DFT results

Compound; Space group; System; Theory; Remark; Result; observed
CeN; Fm-3m; -; r2SCAN+D4; -; calculated VBM–CBM gap 0.00 eV; band gap = 0 eV (a metal, no gap)
Zn2HfF8; C2/m; -; r2SCAN; -; "Zn 3d electron count per atom (filled states) 10; zinc 3d band centre (filled states only, valence band top at zero) -2.73 eV; Hf 5d electron count per atom (filled states) 1.4; hafnium 5d band centre (filled states only, valence band top at zero) -3.66 eV; F 2p electron count per atom (filled states) 5.7; fluorine 2p band centre (filled states only, valence band top at zero) -2.52 eV"; -
LuNi₆Se₈; Fm3̄m, no. 225; -; PBEsol; without LO-TO splitting; highest Γ-point phonon frequency 280 cm^-1; -
BaSSe₂Zr; P4/mmm, no. 123; -; r2SCAN; -; non-SOC r2SCAN band gap 0.51 eV; -
B2 GaRh; Pm3̄m, no. 221; -; r2SCAN with spin–orbit coupling; The undoped crystal's own electrons and holes change the coefficient by 10 μV/K or more up to 10²¹ per cm³ at 300 K, up to 10²¹ at 600 K and up to 10²¹ at 900 K, and the second set's often at heavier doping and lower temperature too. Those values, of which some even have their sign reversed, hang on the overlap, and on giving electrons and holes the same relaxation time. HSE06 gives these bands no gap; "S (undoped, τ ∝ 1/DOS, 300 K) 13 uV/K; S (undoped, τ ∝ 1/DOS, 600 K) 26 uV/K; S (undoped, τ ∝ 1/DOS, 900 K) 33 uV/K"; -
Fe2Ga2S5; P-3m1; sheet, 1 layer; r2SCAN+rVV10; not the ground state; cleavage energy 0.27 J m⁻²; -
AgTe; C2/m, no. 12; -; r2SCAN+rVV10; -; "L* 65; CIELAB a* -1; yellowness (b*) -8; C* (CIELAB color) 8"; -
KNaGeO3; Pna21; holes; r2SCAN with spin–orbit coupling; The holes are so heavy that they may hop rather than move in bands, which the calculation assumes; "peak thermoelectric power factor per relaxation time at room temperature 13 ×10¹⁰ W/(m K² s); peak thermoelectric power factor per relaxation time at 600 K 15 ×10¹⁰ W/(m K² s); peak thermoelectric power factor per relaxation time at 900 K 14 ×10¹⁰ W/(m K² s)"; -
TaZn₆Zr; P4/mmm, no. 123; -; r2SCAN; -; average interband dielectric loss factor ε″ over the 800–2500 nm band 23; -
Br₁₀La₆Tc; P1̄, no. 2; -; r2SCAN+rVV10; -; magnetic moment per atom 0.00 μB per atom; -
Cs₂O₆PuSr₂; C2/m, no. 12; -; r2SCAN+U; -; "average Bader volume per Cs atom 34.4 Å3; average Bader volume per Sr atom 17.7 Å3; average Bader volume per Pu atom 14.2 Å3; average Bader volume per O atom 17.5 Å3"; -
AlPS₂Se; C2/m, no. 12; -; r2SCAN+rVV10; doubtful: it includes the strain energy of another functional's geometry; E_f -0.56 eV/atom; -
C₄H₆ClN₃Zn; P2₁/c, no. 14; -; r2SCAN+rVV10; -; "maximum phonon wavenumber 3140 cm^-1; phonon band centre 1049 cm^-1; ΘD from the first moment of the phonon DOS 2012 K; largest phonon DOS gap 1465 cm^-1; zero-point vibrational energy (ZPVE) 195.1 meV/atom; specific isochoric heat capacity cv at T = 298 K 0.818 J g⁻¹ K⁻¹"; -
CoPt₂Rh; Cmmm, no. 65; -; r2SCAN; -; "ρλ along the worst axis 6.88 ×10⁻¹⁶ Ω m²; degree of spin polarization of the current 13 %"; -
Ga₁₆Ir₇Ti₆; Fm3̄m, no. 225; -; r2SCAN; -; atomic volume 15.4 Å³ per atom; -
Be4CdZn3Te8; P3m1; neutral Be vacancy (site 1 of 4), 48-atom cell, from the pure elements; r2SCAN; -; defect formation energy 2.07 eV; -
Al₂CV₆; Immm, no. 71; -; r2SCAN; -; B0 166 GPa; -
LaP₂Rh; R3̄m, no. 166; -; r2SCAN; -; B0 128 GPa; -
FLuO₃Se; P2₁/m, no. 11; O monovacancy, crystallographic site 2e, x/a = 0.08, y/b = 0.25, z/c = 0.47; r2SCAN with HSE06 band edges; further charges may be stable; "(2+/+) defect level above the top of the valence band 1.27 eV; (2+/+) defect level below the bottom of the conduction band 4.14 eV; (+/0) defect level above the top of the valence band 2.08 eV; (+/0) defect level below the bottom of the conduction band 3.33 eV"; -
cotunnite-type calcium hydride; -; interstitial Li atom, at the allowed chemical potentials that minimize its formation energy; r2SCAN with HSE06 band edges; -; "defect formation energy at the valence band maximum (q = +1) -1.56 eV; defect formation energy at the valence band maximum (q = 0) 2.41 eV"; -
tetragonal BaAu₂O₄(100) grown on wurtz-stannite Cu₂HgSiSe₄(110); -; -; r2SCAN+rVV10; -; "interface separation energy 1.20 J m⁻²; shortest film–substrate distance 1.86 Å; interfacial dipole shift 0.01 eV"; -
IrLa₄Pt; C2/m, no. 12; -; r2SCAN; -; "La–Ir nearest-neighbor distance 2.76 Å; La–Pt nearest-neighbor distance 2.85 Å"; -
Mg₂Pd₅Zn; Pbam, no. 55; -; r2SCAN; -; "real part of the dielectric function at 633 nm -9.1; optical dielectric constant (imaginary part, 633 nm) 18"; -
protactinium tetrabromide; I4₁/amd, no. 141; -; r2SCAN+rVV10; -; "modulus of rigidity (G) 19.3 GPa; tensile modulus 49.1 GPa; lateral contraction ratio ν 0.27; ρ_calc 5.86 g/cc; inverse volume compressibility 32.9 GPa; universal anisotropy 1.4"; density = 5.9 g/cm³ (298 K)